Computed values

With GGA-PBEsol, we obtain for a (110) film of Ba3Zn2Ge4 (about 8 Å thick (on the ordered crystal's own axes)) an a of 6.528 angstrom, a cell parameter along the b axis of 8.940 angstrom, a mean distance to the closest neighbouring atom of 2.697 angstrom and a height difference Δz between the highest and lowest atoms of 6.810 angstrom.
With r²SCAN, we obtain for Sc4Ca3Li2O8 (P-3m1) a shear modulus of 93 GPa and a Young modulus of 229 GPa.
With HSE06, we obtain for SrCaO4 (C2) a calculated direct gap E_g^dir of 5.63 eV and a calculated band gap in the presence of spin-orbit coupling of 5.10 eV.
With r2SCAN+rVV10 with HSE06 band edges, we obtain for R-3m Bi2Te2Se(0001) on P63/mmc MoTe2(0001) a conduction band offset E_c(Bi2Te2Se) − E_c(MoTe2) of -0.975 eV.
Calculations on Bi3B7O12 (P-1) with r2SCAN shifted to the HSE06 gap yield a RI at 589 nm (vibration direction 32° from a) of 2.11, a n at 589 nm along the indicatrix axis 48° from the crystallographic c axis of 2.70 and a 589 nm refractive index along an indicatrix axis inclined at 9° to b of 5.00.
With r2SCAN, against HSE06's band edges, we obtain for lithium at the zinc position (Li(Zn)) in GaZnON (Pmn2_1) an acceptor ionization energy ΔE_A from the valence band edge of 0.96 eV and a deepest defect level measured from the nearest band edge of 0.96 eV.
With GGA-PBEsol, we obtain for InRu2Cr (R-3m) (remark: not the ground state) an enthalpy of formation of 0.2 eV/atom.
Calculations on Tc2CrLiO6 (R3) with r2SCAN+U yield a volume of 10 Å^3/atom.
With r²SCAN, we obtain for Y2ScP3 (I4/mmm) an average Y Bader charge of 1.84 e, an average Sc Bader charge of 1.75 e and an average P Bader charge of -1.81 e.
Calculations on NaLa4AgO8 (Pmna) with HSE06 yield a calculated E_gap of 2.7 eV.
With r²SCAN, we obtain for barium tetrathiophosphate (P-3m1) an enthalpy of formation of -1.5 eV/atom.
Calculations on Zn3MgS4 (Pmm2) with r²SCAN yield a lowest q = 0 optical phonon frequency ν_opt (minus sign if imaginary) of 76.10 1/cm, an average lattice thermal conductivity at 300 K of 16.91 W m⁻¹ K⁻¹ and an orientation-averaged phonon thermal conductivity at 300 K for isotopically pure material of 17.54 W m⁻¹ K⁻¹.
With r2SCAN + spin-orbit coupling, we obtain for electrons in Ga4AlSb5 (R3m) (remark: The undoped crystal's own electrons and holes change the coefficient by 10 μV/K or more up to 10¹⁸ per cm³ at 900 K, and the second set's often at heavier doping and lower temperature too. Those values hang on the gap, and on giving electrons and holes the same relaxation time. r2SCAN usually makes a gap too narrow. HSE06 gives these bands a gap of 0.76 eV) a Seebeck coefficient (1e+18 cm⁻³ doping, 900 K) of -308 μV K⁻¹, a Seebeck coefficient (1e+19 cm⁻³ doping, 900 K) of -329 μV K⁻¹ and a Seebeck coefficient (1e+20 cm⁻³ doping, 900 K) of -191 μV K⁻¹.
Calculations on V4CuS8 (F-43m) with r²SCAN yield a principal EFG component V_zz at the Cu site of 0.00 ×10²¹ V/m² and a principal EFG component V_zz at the V site of 0.02 ×10²¹ V/m².
With r2SCAN+U, we obtain for MgFe3P4O14 (P2_1/c) a 3d-projected electron count per Fe site in the occupied bands of 6.2, an occupied Fe 3d band centre relative to the VBM of -3.52 eV, a 3p-projected electron count per P site in the occupied bands of 1.0, an occupied P 3p band centre relative to the VBM of -6.96 eV, a 2p-projected electron count per O site in the occupied bands of 5.0 and an occupied O 2p band centre relative to the VBM of -4.82 eV.
With dielectric-dependent PBE0, we obtain for a-Hf0.8Be0.2O1.8 on top of 4H-SiC (remark: a learned potential made the glass) a calculated band-gap energy of the gate insulator of 6.262 eV.
With r²SCAN, we obtain for Ti2Ni2Al (P4/mbm) a d_NN(Ti–Ni) of 2.45 angstrom and a d_NN(Ni–Al) of 2.65 angstrom.
With r²SCAN, we obtain for Cu3Sc2Ca (P4/mmm) a Sc NQCC (absolute value) of 7.63 MHz and a position of the highest-frequency peak in the scandium NQR spectrum of 1.63 MHz.
Calculations on Co4Ca2B4ON (Cmmm) (-1.2% [100] uniaxial strain) with GGA-PBEsol yield a volume of 10 Å^3/atom.
Calculations on PdGeAs4 (P2_1/c) with r²SCAN yield a density of states at the Fermi energy of 0.19 per eV per atom.
With GGA-PBEsol, we obtain for Cu3Au-type Ir3Nb (+3% [111] uniaxial strain) a density of states within about 0.2 eV of the Fermi energy of 0.413 states/eV per atom, a Fermi-surface average of v_F of 5.930 10⁵ m/s, a strain energy of 24.69 meV per atom and a σ (uniaxial, tension positive) of 17.57 GPa.
Calculations on Cs2Sb3Te6 (C2/m) with r2SCAN+rVV10 yield a transport spin polarization (negative if minority spins dominate) of 0.00 %, a root-mean-square band velocity at E_F of 3.28 10⁵ m/s, a minimum plasma frequency over all directions of 1.14 eV, a ρλ product of 55.5 10⁻¹⁶ Ω m², a resistivity–mean free path product along the most favorable axis of 37.7 10⁻¹⁶ Ω m² and a resistivity times electron mean free path along the axis where the product is largest of 118.6 10⁻¹⁶ Ω m².
With r²SCAN, we obtain for SnIn2ZnO6 (R3) an avg. Bader vol. (Zn) of 9.5 Å³, an avg. Bader vol. (In) of 11.9 Å³, an avg. Bader vol. (Sn) of 10.2 Å³ and an avg. Bader vol. (O) of 12.8 Å³.
Calculations on PtAgCaGe2 (I-4m2) with PET-OMAD-S (machine-learned potential) yield a lowest q = 0 optical phonon frequency ν_opt (minus sign if imaginary) of 55.72 1/cm.
With rev-vdW-DF2, we obtain for osmium digermanide (C2/m) a volume of 16 Å^3/atom.
Calculations on LaNi2Ga5 (Immm) with r²SCAN yield a temperature coefficient of resistivity at 300 K of 0.35 % per K, a ρ(77 K) of 2.9 μΩ-cm, a 8 nm wire resistivity at 300 K along the best of three axes of 30 μΩ-cm, a current-weighted carrier mean free path ℓ (300 K) of 10 nm, a Drude scattering time τ at 300 K of 12 fs and an electronic contribution to the thermal conductivity at 300 K (Wiedemann–Franz law) of 46 W m⁻¹ K⁻¹.
Calculations on CuFrF5 (Immm) with r²SCAN yield a splitting between the top valence band and the next same-spin band of 0.27 eV.
With r2SCAN + spin-orbit coupling, we obtain for n-type conduction in InScTe3 (Cmc2_1) (remark: The undoped crystal's own electrons and holes change the coefficient by 10 μV/K or more up to 10¹⁸ per cm³ at 600 K and up to 10¹⁹ at 900 K, and the second set's often at heavier doping and lower temperature too. Those values hang on the gap, and on giving electrons and holes the same relaxation time. r2SCAN usually makes a gap too narrow. HSE06 gives these bands a gap of 0.86 eV) a Seebeck coefficient (1e+18 cm⁻³ doping, 300 K) of -553 μV K⁻¹, a Seebeck coefficient (1e+19 cm⁻³ doping, 300 K) of -355 μV K⁻¹, a Seebeck coefficient (1e+20 cm⁻³ doping, 300 K) of -160 μV K⁻¹ and a Seebeck coefficient (1e+21 cm⁻³ doping, 300 K) of -35 μV K⁻¹.
Calculations on Sr3MgSn3 (C2/m) with r²SCAN yield a shear modulus of 26.3 GPa, a Young modulus of 63.8 GPa, a Poisson's ratio σ of 0.21, a density ρ of 4.66 g/cm3, a K of 36.6 GPa and a universal elastic anisotropy index of 0.17.
Calculations on the (110) facet of Ni2LiSi (Fm-3m) (film thickness 9.7 Å) with r²SCAN yield a mean distance to the closest neighbouring atom of 2.337 angstrom, a distance between the top and bottom atomic planes of the slab of 9.074 angstrom and a minimum interatomic distance of 2.267 angstrom.
Calculations on Ba3Pt3Zn2 (Cmcm) with r²SCAN yield a R at λ = 450 nm of 41 %, a R at λ = 550 nm of 42 %, a R at λ = 633 nm of 44 % and a R at λ = 650 nm of 45 %.
Calculations on the (-111) facet of C2H10Ga2Ge4N2O12 (P-1) (terminated by Ga over O) with r2SCAN+rVV10 yield an energy of occupied surface states above the valence band maximum of 0.77 eV and an average surface stress (f_xx + f_yy)/2 (positive in tension) of -0.4 N/m.